{"formula": "Y2Fe3Ir", "sg": "R-3m", "xc": "r²SCAN", "largest atomic moment [μB]": 2.82, "magnetisation [T]": 0.76, "size of the spin polarisation at Fermi level [%]": 41, "lead of parallel spins over the best other order [meV per magnetic atom]": 129}
{"formula": "CaNiSnN2", "sg": "Pm", "xc": "r²SCAN", "remark": "the magnetic order is undecided", "largest atomic moment [μB]": 0.88, "magnetisation [T]": 0.12, "size of the spin polarisation at Fermi level [%]": 51, "lead of parallel spins over the best other order [meV per magnetic atom]": 0.0}
{"formula": "Sc3Co2Si3", "sg": "Cmcm", "xc": "r²SCAN", "remark": "the magnetic order is undecided", "largest atomic moment [μB]": 0.87, "magnetisation [T]": 0.00, "size of the spin polarisation at Fermi level [%]": 0.00, "lead of parallel spins over the best other order [meV per magnetic atom]": -4}
{"formula": "U4Os7Be6", "sg": "Im-3m", "xc": "r²SCAN", "largest atomic moment [μB]": 0.83, "magnetisation [T]": 0.17, "size of the spin polarisation at Fermi level [%]": 42, "lead of parallel spins over the best other order [meV per magnetic atom]": 13}
{"formula": "LiFeAsO4", "sg": "C2221", "xc": "r2SCAN+U", "largest atomic moment [μB]": 3.35, "magnetisation [T]": 0.00, "lead of parallel spins over the best other order [meV per magnetic atom]": -2}
{"formula": "Ag2Co2In(PO4)3", "sg": "C2/c", "xc": "r2SCAN+U", "largest atomic moment [μB]": 2.60, "magnetisation [T]": 0.00, "lead of parallel spins over the best other order [meV per magnetic atom]": -3}
{"formula": "Sr4N2Cl5", "sg": "Immm", "xc": "vdW-DF3-opt2", "largest atomic moment [μB]": 0.16, "magnetisation [T]": 0.00, "lead of parallel spins over the best other order [meV per magnetic atom]": -12}
{"formula": "CuAl2-type FeGe2", "xc": "r²SCAN", "largest atomic moment [μB]": 2.08, "magnetisation [T]": 0.00, "size of the spin polarisation at Fermi level [%]": 0.00, "lead of parallel spins over the best other order [meV per magnetic atom]": -69, "experimental value": "ordered moment 1 μB (for Fe, 4.2 K, approximate)"}
{"formula": "K2NiF4-type Sr2RuO4", "xc": "r²SCAN", "remark": "the magnetic order is undecided", "largest atomic moment [μB]": 1.09, "magnetisation [T]": 0.24, "size of the spin polarisation at Fermi level [%]": 99, "lead of parallel spins over the best other order [meV per magnetic atom]": 2}
{"formula": "Ti2SeS2", "sg": "C2/c", "xc": "HSE06+D3", "largest atomic moment [μB]": 0.79, "magnetisation [T]": 0.06}
{"formula": "FeCo2", "sg": "I4/mmm", "xc": "r²SCAN", "largest atomic moment [μB]": 2.99, "magnetisation [T]": 2.27, "size of the spin polarisation at Fermi level [%]": 57, "lead of parallel spins over the best other order [meV per magnetic atom]": 239}
{"formula": "FeOF", "sg": "Pmn21", "xc": "r2SCAN+U", "largest atomic moment [μB]": 3.86, "magnetisation [T]": 0.00, "lead of parallel spins over the best other order [meV per magnetic atom]": -227, "experimental value": "FeOF (tetragonal, P42/mnm): ordered moment 4.8 μB (for Fe, neutron diffraction)"}
{"formula": "SrFe2SiO5", "sg": "P21/c", "xc": "r2SCAN+U", "largest atomic moment [μB]": 3.33, "magnetisation [T]": 0.00, "lead of parallel spins over the best other order [meV per magnetic atom]": -44}
{"formula": "GdCu3O3", "sg": "P2/c", "xc": "r2SCAN+rVV10", "largest atomic moment [μB]": 6.84, "magnetisation [T]": 0.00, "lead of parallel spins over the best other order [meV per magnetic atom]": -5}
{"formula": "PbLa2ThW4O14", "sg": "C2/m", "xc": "r2SCAN+U", "largest atomic moment [μB]": 1.52, "magnetisation [T]": 0.31, "lead of parallel spins over the best other order [meV per magnetic atom]": 9}
{"formula": "FeBeAl", "sg": "C2", "xc": "r²SCAN", "largest atomic moment [μB]": 2.01, "magnetisation [T]": 0.00, "size of the spin polarisation at Fermi level [%]": 0.00}
{"formula": "Co2Ni", "sg": "Cmcm", "xc": "r²SCAN", "largest atomic moment [μB]": 1.94, "magnetisation [T]": 1.58, "size of the spin polarisation at Fermi level [%]": 61, "lead of parallel spins over the best other order [meV per magnetic atom]": 148}
{"formula": "Pd4Ru5O12", "sg": "P2/m", "xc": "r²SCAN", "largest atomic moment [μB]": 0.73, "magnetisation [T]": 0.00, "size of the spin polarisation at Fermi level [%]": 0.00}
{"formula": "Zr3Ti2AlSi2N", "sg": "Cmcm", "xc": "r²SCAN", "remark": "the magnetic order is undecided", "largest atomic moment [μB]": 0.41, "magnetisation [T]": 0.08, "size of the spin polarisation at Fermi level [%]": 11, "lead of parallel spins over the best other order [meV per magnetic atom]": 0.4}
{"formula": "MoSi7Se8S7Cl", "sg": "P1", "xc": "optB88-vdW", "remark": "the magnetic order is undecided", "largest atomic moment [μB]": 1.83, "magnetisation [T]": 0.06, "lead of parallel spins over the best other order [meV per magnetic atom]": -1}
{"formula": "Ni2WO6", "sg": "P312", "xc": "r2SCAN+U", "largest atomic moment [μB]": 1.70, "magnetisation [T]": 0.25, "lead of parallel spins over the best other order [meV per magnetic atom]": 2}
{"formula": "CaCeTiN3", "sg": "C2/c", "xc": "r²SCAN", "largest atomic moment [μB]": 0.88, "magnetisation [T]": 0.13, "lead of parallel spins over the best other order [meV per magnetic atom]": 1}
{"formula": "VZn2", "sg": "P63/mmc", "xc": "r²SCAN", "largest atomic moment [μB]": 2.10, "magnetisation [T]": 0.00, "size of the spin polarisation at Fermi level [%]": 0.00, "lead of parallel spins over the best other order [meV per magnetic atom]": -232}
{"formula": "paramontroseite VO2", "sg": "Pnma", "xc": "r²SCAN", "largest atomic moment [μB]": 0.85, "magnetisation [T]": 0.37, "size of the spin polarisation at Fermi level [%]": 100, "lead of parallel spins over the best other order [meV per magnetic atom]": 14}